DFT results

Compound & Symmetry & Functional & Result \\
\hline
cubic O3Re & - & PBE & unit cell volume (Z = 1) 53.80 Å³; volume per atom 13.45 Å³ \\
Ni2RhW & I4/mmm & PBEsol & unit cell volume 99.03 Å³; number of formula units Z 2; volume per atom 12.38 Å³ \\
Fe3Sc2Si3 & Im-3m & r2SCAN & unit cell volume (Z = 4) 497.3 Å³ \\
C4H11NO4 & Pca2_1 & r²SCAN+rVV10 & unit cell volume (80 atoms) 625.6 Å³ \\
C12H18CdN10O10P2 & P-1 & r²SCAN+rVV10 & unit cell volume 513.0 Å³; number of atoms in the cell 53 \\
SiTaW & Pnma & r2SCAN & unit cell volume 184.7 Å³; number of atoms in the cell 12 \\
BaZn2F6 & P-31m & r2SCAN & unit cell volume (Z = 1) 139.0 Å³; volume per atom 15.44 Å³ \\
Al4CuRu & I422 & SevenNet-l3i5 (machine-learned potential) & unit cell volume (Z = 2) 187.1 Å³ \\
Al3As2N & P3m1 & PET-OMat-S+D3(BJ) (machine-learned potential) & unit cell volume 109.1 Å³; number of formula units Z 1; volume per atom 18.18 Å³ \\
AsLa6P3Se2 & C2 & LDA & unit cell volume 644.5 Å³; number of formula units Z 2; volume per atom 26.85 Å³ \\
C12H4F4Br2O2 & P-1 & rVV10 & unit cell volume (24 atoms) 305.4 Å³ \\
Al2C2CrZr3 & P3m1 & BEEF-vdW & unit cell volume 127.4 Å³; number of formula units Z 1 \\